{"formula": "TlAg2MnCl6", "sg": "P1", "xc": "r2SCAN+U+rVV10", "zz component of the Tl electric-field-gradient tensor in its principal axis system [×10²¹ V/m²]": 7.98, "EFG asymmetry parameter η at the Tl site": 0.26, "zz component of the Mn electric-field-gradient tensor in its principal axis system [×10²¹ V/m²]": -0.46, "EFG asymmetry parameter η at the Mn site": 0.65, "Mn quadrupolar coupling magnitude [MHz]": 3.64, "position of the highest-frequency peak in the manganese NQR spectrum [MHz]": 1.02}
{"formula": "orthorhombic MnCo₄Ga₃", "sg": "No. 47", "xc": "r2SCAN", "zz component of the Mn electric-field-gradient tensor in its principal axis system [×10²¹ V/m²]": -1.97, "EFG asymmetry parameter η at the Mn site": 0.27, "Mn quadrupolar coupling magnitude [MHz]": 15.8, "position of the highest-frequency peak in the manganese NQR spectrum [MHz]": 4.66}
{"formula": "La8CoRh2Au", "sg": "P2/m", "xc": "r2SCAN", "zz component of the Co electric-field-gradient tensor in its principal axis system [×10²¹ V/m²]": -9.32, "EFG asymmetry parameter η at the Co site": 0.23, "Co quadrupolar coupling magnitude [MHz]": 94.7, "position of the highest-frequency peak in the cobalt NQR spectrum [MHz]": 20.2, "zz component of the Rh electric-field-gradient tensor in its principal axis system [×10²¹ V/m²]": -11.4, "EFG asymmetry parameter η at the Rh site": 0.86}
{"formula": "tetragonal ZrTiCu₂Ge₄", "sg": "No. 99", "xc": "r2SCAN", "zz component of the Zr electric-field-gradient tensor in its principal axis system [×10²¹ V/m²]": 1.32, "EFG asymmetry parameter η at the Zr site": 0.00, "Zr quadrupolar coupling magnitude [MHz]": 5.62, "position of the highest-frequency peak in the zirconium NQR spectrum [MHz]": 1.69, "zz component of the Ti electric-field-gradient tensor in its principal axis system [×10²¹ V/m²]": -1.34, "EFG asymmetry parameter η at the Ti site": 0.00}
{"formula": "orthorhombic SrNbO₂N", "sg": "No. 46", "xc": "r2SCAN", "zz component of the Sr electric-field-gradient tensor in its principal axis system [×10²¹ V/m²]": -1.79, "EFG asymmetry parameter η at the Sr site": 0.78, "Sr quadrupolar coupling magnitude [MHz]": 13.2, "position of the highest-frequency peak in the strontium NQR spectrum [MHz]": 2.09, "zz component of the Nb electric-field-gradient tensor in its principal axis system [×10²¹ V/m²]": 7.39, "EFG asymmetry parameter η at the Nb site": 0.01}
{"formula": "monoclinic Ba₂CoN₂", "sg": "No. 12", "xc": "r2SCAN", "zz component of the Co electric-field-gradient tensor in its principal axis system [×10²¹ V/m²]": -3.41, "EFG asymmetry parameter η at the Co site": 0.49, "Co quadrupolar coupling magnitude [MHz]": 34.7, "position of the highest-frequency peak in the cobalt NQR spectrum [MHz]": 7.24}
{"formula": "tetragonal Mo₂Co", "sg": "No. 140", "xc": "r2SCAN", "zz component of the Mo electric-field-gradient tensor in its principal axis system [×10²¹ V/m²]": -2.66, "EFG asymmetry parameter η at the Mo site": 0.84, "Mo quadrupolar coupling magnitude [MHz]": 1.41, "position of the highest-frequency peak in the molybdenum NQR spectrum [MHz]": 0.384, "zz component of the Co electric-field-gradient tensor in its principal axis system [×10²¹ V/m²]": 1.02, "EFG asymmetry parameter η at the Co site": 0.00}
{"formula": "rhombohedral Sr₂Be₂SnO₆", "sg": "No. 166", "xc": "r2SCAN", "zz component of the Sr electric-field-gradient tensor in its principal axis system [×10²¹ V/m²]": 5.92, "EFG asymmetry parameter η at the Sr site": 0.00, "Sr quadrupolar coupling magnitude [MHz]": 43.7, "position of the highest-frequency peak in the strontium NQR spectrum [MHz]": 7.28, "zz component of the Be electric-field-gradient tensor in its principal axis system [×10²¹ V/m²]": 1.32, "EFG asymmetry parameter η at the Be site": 0.00}
{"formula": "tetragonal MgZn₁₂", "sg": "No. 139", "xc": "r2SCAN", "zz component of the Mg electric-field-gradient tensor in its principal axis system [×10²¹ V/m²]": 0.01}
{"formula": "tetragonal Fr₄O₅At", "sg": "No. 79", "xc": "r2SCAN+rVV10", "zz component of the Fr electric-field-gradient tensor in its principal axis system [×10²¹ V/m²]": 25.5, "EFG asymmetry parameter η at the Fr site": 0.89, "zz component of the At electric-field-gradient tensor in its principal axis system [×10²¹ V/m²]": -31.2, "EFG asymmetry parameter η at the At site": 0.00}
{"formula": "Na2Cu3(SeO3)4·4H2O", "sg": "P21/c", "xc": "r2SCAN+U", "zz component of the Na electric-field-gradient tensor in its principal axis system [×10²¹ V/m²]": -0.47, "EFG asymmetry parameter η at the Na site": 0.27, "Na quadrupolar coupling magnitude [MHz]": 1.19, "position of the highest-frequency peak in the sodium NQR spectrum [MHz]": 0.605}
{"formula": "monoclinic CuTeBr", "sg": "No. 14", "xc": "r2SCAN+rVV10", "zz component of the Cu electric-field-gradient tensor in its principal axis system [×10²¹ V/m²]": -4.92, "EFG asymmetry parameter η at the Cu site": 0.16, "Cu quadrupolar coupling magnitude [MHz]": 26.2, "position of the highest-frequency peak in the copper NQR spectrum [MHz]": 13.1, "zz component of the Te electric-field-gradient tensor in its principal axis system [×10²¹ V/m²]": -48.3, "EFG asymmetry parameter η at the Te site": 0.76}
{"formula": "tetragonal AlAm₂TaO₆", "sg": "No. 87", "xc": "r2SCAN", "zz component of the Al electric-field-gradient tensor in its principal axis system [×10²¹ V/m²]": 0.116, "EFG asymmetry parameter η at the Al site": 0.00, "Al quadrupolar coupling magnitude [MHz]": 0.411, "position of the highest-frequency peak in the aluminum NQR spectrum [MHz]": 0.123, "zz component of the Ta electric-field-gradient tensor in its principal axis system [×10²¹ V/m²]": 0.48, "EFG asymmetry parameter η at the Ta site": 0.00}
{"formula": "orthorhombic In₄BrCl₃", "sg": "No. 31", "xc": "r2SCAN+rVV10", "zz component of the Br electric-field-gradient tensor in its principal axis system [×10²¹ V/m²]": 3.52, "EFG asymmetry parameter η at the Br site": 0.09, "Br quadrupolar coupling magnitude [MHz]": 26.3, "position of the highest-frequency peak in the bromine NQR spectrum [MHz]": 13.2}
{"formula": "orthorhombic V₄NiGa", "sg": "No. 65", "xc": "r2SCAN", "zz component of the Ni electric-field-gradient tensor in its principal axis system [×10²¹ V/m²]": 3.40, "EFG asymmetry parameter η at the Ni site": 0.44, "Ni quadrupolar coupling magnitude [MHz]": 13.3, "position of the highest-frequency peak in the nickel NQR spectrum [MHz]": 6.87, "zz component of the Ga electric-field-gradient tensor in its principal axis system [×10²¹ V/m²]": -5.96, "EFG asymmetry parameter η at the Ga site": 0.81}
{"formula": "rhombohedral BiInSe₂", "sg": "No. 160", "xc": "r2SCAN+rVV10", "zz component of the Bi electric-field-gradient tensor in its principal axis system [×10²¹ V/m²]": 1.73, "EFG asymmetry parameter η at the Bi site": 0.00, "Bi quadrupolar coupling magnitude [MHz]": 17.7, "position of the highest-frequency peak in the bismuth NQR spectrum [MHz]": 2.94, "zz component of the In electric-field-gradient tensor in its principal axis system [×10²¹ V/m²]": -3.52, "EFG asymmetry parameter η at the In site": 0.00}
{"formula": "monoclinic Fr₂NaCoF₆", "sg": "No. 12", "xc": "r2SCAN+U", "zz component of the Na electric-field-gradient tensor in its principal axis system [×10²¹ V/m²]": -0.27, "EFG asymmetry parameter η at the Na site": 0.30, "Na quadrupolar coupling magnitude [MHz]": 0.678, "position of the highest-frequency peak in the sodium NQR spectrum [MHz]": 0.344}
{"formula": "monoclinic Rb₄RuO₄", "sg": "No. 12", "xc": "r2SCAN", "zz component of the Ru electric-field-gradient tensor in its principal axis system [×10²¹ V/m²]": 1.26, "EFG asymmetry parameter η at the Ru site": 0.46, "Ru quadrupolar coupling magnitude [MHz]": 14.0, "position of the highest-frequency peak in the ruthenium NQR spectrum [MHz]": 4.03, "zz component of the O electric-field-gradient tensor in its principal axis system [×10²¹ V/m²]": -2.11, "EFG asymmetry parameter η at the O site": 0.08}
{"formula": "orthorhombic Mn₄Co₃Ru", "sg": "No. 47", "xc": "r2SCAN", "zz component of the Ru electric-field-gradient tensor in its principal axis system [×10²¹ V/m²]": 3.51, "EFG asymmetry parameter η at the Ru site": 0.47, "Ru quadrupolar coupling magnitude [MHz]": 39.1, "position of the highest-frequency peak in the ruthenium NQR spectrum [MHz]": 11.3}
{"formula": "LaNi9Zn2", "sg": "P4/mbm", "xc": "r2SCAN", "zz component of the La electric-field-gradient tensor in its principal axis system [×10²¹ V/m²]": -2.45, "EFG asymmetry parameter η at the La site": 0.00, "La quadrupolar coupling magnitude [MHz]": 12.2, "position of the highest-frequency peak in the lanthanum NQR spectrum [MHz]": 2.61, "zz component of the Zn electric-field-gradient tensor in its principal axis system [×10²¹ V/m²]": 1.14, "EFG asymmetry parameter η at the Zn site": 0.58}
{"formula": "hexagonal ThIrGa", "sg": "No. 189", "xc": "r2SCAN", "zz component of the Th electric-field-gradient tensor in its principal axis system [×10²¹ V/m²]": 23.9, "EFG asymmetry parameter η at the Th site": 0.72, "Th quadrupolar coupling magnitude [MHz]": 1795, "position of the highest-frequency peak in the thorium NQR spectrum [MHz]": 497, "zz component of the Ga electric-field-gradient tensor in its principal axis system [×10²¹ V/m²]": -6.95, "EFG asymmetry parameter η at the Ga site": 0.46}
{"formula": "monoclinic Ba₆Pt₂AsI₃", "sg": "No. 12", "xc": "r2SCAN+rVV10", "zz component of the As electric-field-gradient tensor in its principal axis system [×10²¹ V/m²]": 1.75, "EFG asymmetry parameter η at the As site": 0.05, "As quadrupolar coupling magnitude [MHz]": 13.2, "position of the highest-frequency peak in the arsenic NQR spectrum [MHz]": 6.59}
{"formula": "trigonal K₃Mg₂MnF₉", "sg": "No. 164", "xc": "r2SCAN+U", "zz component of the Mg electric-field-gradient tensor in its principal axis system [×10²¹ V/m²]": 0.057, "EFG asymmetry parameter η at the Mg site": 0.00, "Mg quadrupolar coupling magnitude [MHz]": 0.275, "position of the highest-frequency peak in the magnesium NQR spectrum [MHz]": 0.082, "zz component of the Mn electric-field-gradient tensor in its principal axis system [×10²¹ V/m²]": -0.41, "EFG asymmetry parameter η at the Mn site": 0.00}
{"formula": "DyScSb", "sg": "P4/nmm", "xc": "r2SCAN+rVV10", "zz component of the Sc electric-field-gradient tensor in its principal axis system [×10²¹ V/m²]": -0.23, "EFG asymmetry parameter η at the Sc site": 0.00, "Sc quadrupolar coupling magnitude [MHz]": 1.22, "position of the highest-frequency peak in the scandium NQR spectrum [MHz]": 0.261, "zz component of the Sb electric-field-gradient tensor in its principal axis system [×10²¹ V/m²]": 2.89, "EFG asymmetry parameter η at the Sb site": 0.00}